Simulation summary

PbF2 (space group P4/nmm) by r²SCAN+rVV10 → total spin moment per formula unit 0.00 μB
Co11Ni2Ga3 (space group R-3m) by r2SCAN → net magnetic moment 20.93 μB/formula unit